DFT results

formula  space group  case  method  threshold energy hν for an absorption coefficient of 1 per μm including the spin-orbit interaction [eV]
Bi1 Br6 Cs2 K1  I4/m  gap: HSE06, wavelength: 805, thickness: 500  PBE with spin-orbit coupling, by independent particles and with the shift to HSE06's gap, where absorption reaches 1 per μm  3.50